Computed values

Ni4V2Ge5 (Ibam) by PET-OMat-S (machine-learned potential) → volume of the conventional unit cell (Z = 4) 612.7 Å³
CsHg2Cl3 (P4/mmm) by HSE06 → unit cell volume 222.8 Å³, number of formula units Z 1
Zr2SbAs (R3m) by r²SCAN → cell volume (hexagonal axes) 268.8 Å³, number of formula units Z 3
CaLaC (C2/m) by r²SCAN → cell volume (Z = 4) 377.3 Å³
Pt3Se4S4 (R3) by HSE06 → volume of the unit cell (hexagonal axes) 649.6 Å³, number of formula units Z 3, volume per atom 19.68 Å³
Be3(BO3)F3 (Cmc21) by r²SCAN → volume of the conventional unit cell 517.6 Å³, number of formula units Z 4
MgNi5As4 (P21/m) by r2SCAN+rVV10 → unit cell volume (Z = 2) 282.8 Å³, volume per atom 14.14 Å³
beta-PdCu by PBEsol → volume of the unit cell 26.01 Å³, number of formula units Z 1, volume per atom 13.01 Å³
Nb4CN3 (Cmm2) by PBEsol → unit cell volume (16 atoms) 172.6 Å³
SnPb4Se2Te3 (R3m) by PET-OMAD-S (machine-learned potential) → volume of the unit cell (hexagonal axes, Z = 3) 927.1 Å³
Ba6PtAu2O (P21/c) by r²SCAN → unit-cell volume 704.2 Å³, number of atoms in the cell 20
Cu2NiO3 (C2/m) by r²SCAN → volume of the unit cell (12 atoms) 115.9 Å³
barium hexafluoroplatinate (R-3m) by r²SCAN → unit cell volume (hexagonal axes, Z = 3) 352.8 Å³
CsScS3 (P21/c) by r²SCAN → unit-cell volume 618.2 Å³, number of formula units Z 4, volume per atom 30.91 Å³
lithium tetrahydroberyllate (I-42d) by PBE → conventional cell volume 242.5 Å³, number of formula units Z 4, volume per atom 8.660 Å³
MnCoPtNi (Pmmm) by MACE-MPA-0 (machine-learned potential) → unit-cell volume (Z = 1) 51.43 Å³
La12Cu11AuO36 (P-1) by r²SCAN → volume of the unit cell (60 atoms) 702.0 Å³
LuYCl6 (P-6) by r2SCAN+rVV10 → volume of the unit cell (8 atoms) 186.3 Å³
MgPd2In3 (Cmcm) by r²SCAN → unit-cell volume 498.0 Å³, number of atoms in the cell 24
TiMo2 (I4/mmm) by PBEsol → conventional cell volume 91.94 Å³, number of atoms in the cell 6
NbV4GaSn2 (I4/mcm) by PBE → unit-cell volume 525.8 Å³, number of atoms in the cell 32, volume per atom 16.43 Å³
Pd7AuIn4 (P-6m2) by r²SCAN → unit cell volume 204.2 Å³, number of atoms in the cell 12
zinc-blende cadmium selenide (F-43m) by PBEsol → cell volume 225.8 Å³, number of atoms in the cell 8
TmTa2Pt15Sn2 (R-3m) by r²SCAN → cell volume V (hexagonal axes, Z = 3) 965.4 Å³